We ran PBE on ZrCo3Be2 (space group P6/mmm) and found that its cell volume V is 68.52 Å³ and its number of atoms in the cell is 6.
When bcc antimony is calculated with rSCAN, the cell volume V (2 atoms) is 53.79 Å³.
We ran r2SCAN+SOC on TaRuRhGa (space group I-4m2) and found that its cell volume V (8 atoms) is 117.3 Å³.
We ran rVV10 on IrSnTe4 (space group P2/m) and found that its cell volume V (Z = 1) is 173.4 Å³ and its volume per atom is 28.90 Å³.
When 8H-zinc sulphide is calculated with PBE, the cell volume V is 322.1 Å³ and the number of formula units Z is 8.
When NiCo5Se8 (space group F-43m) is calculated with r²SCAN, the cell volume V is 970.5 Å³ and the number of formula units Z is 4.
We ran vdW-DF3-opt2 on Cs2HgGeCl6 (space group Fm-3m) and found that its cell volume V (Z = 4) is 1174 Å³ and its volume per atom is 29.35 Å³.
We ran rVV10 on GaSc3Se3Te3 (space group Pm) and found that its cell volume V (10 atoms) is 284.4 Å³.
When Ge3Sn2Pb3 (space group Fmm2) is calculated with r²SCAN, the cell volume V is 1044 Å³, the number of formula units Z is 4 and the volume per atom is 32.61 Å³.
We ran r²SCAN on Ta2MoCN2 (space group Amm2) and found that its cell volume V is 136.0 Å³ and its number of formula units Z is 2.
We ran r²SCAN on lead-tin yellow type I (Pb2SnO4) (space group P4_2/mbc) and found that its cell volume V is 492.2 Å³, its number of formula units Z is 4 and its volume per atom is 17.58 Å³.
We ran optB88-vdW on Rb2CaThO4 (space group P2/m) and found that its cell volume V is 147.6 Å³, its number of formula units Z is 1 and its volume per atom is 18.45 Å³.
When SrLaPd4Sn2 (space group P-6m2) is calculated with r²SCAN, the cell volume V is 184.7 Å³, the number of atoms in the cell is 8 and the volume per atom is 23.09 Å³.
We ran PBEsol on ScCd3 (space group P6_3/mmc) and found that its cell volume V (8 atoms) is 163.7 Å³.
When Sr2ZrTiO6 (space group Fm-3m) is calculated with PBE, the cell volume V (40 atoms) is 533.6 Å³.
We ran HSE06 on NdSc(PO4)2 (space group I-4m2) and found that its cell volume V (Z = 2) is 285.8 Å³.
We ran r²SCAN on Al4SiC4 (space group Pnma) and found that its cell volume V is 402.1 Å³ and its number of formula units Z is 4.
When Ta2MoIn (space group Fm-3m) is calculated with PBEsol, the cell volume V (Z = 4) is 281.7 Å³.
When KAlS2 (space group C2/c) is calculated with PET-OMAD-S (machine-learned potential), the cell volume V is 417.4 Å³ and the number of atoms in the cell is 16.
When AlTh2TaO8 (space group P2) is calculated with r²SCAN, the cell volume V is 153.7 Å³, the number of formula units Z is 1 and the volume per atom is 12.81 Å³.
We ran PET-OMAD-S (machine-learned potential) on Ge2STe (space group Pm) and found that its cell volume V is 97.06 Å³ and its number of atoms in the cell is 4.
We ran BLYP on Pb3HfTi2O9 (space group Cmmm) and found that its cell volume V is 409.9 Å³ and its number of atoms in the cell is 30.
When HfMoN2 (space group P4/mmm) is calculated with PBEsol, the cell volume V (Z = 1) is 42.46 Å³.
We ran PBEsol on Hg2Al3GaSe4Te4 (space group C2) and found that its cell volume V is 798.5 Å³ and its number of formula units Z is 2.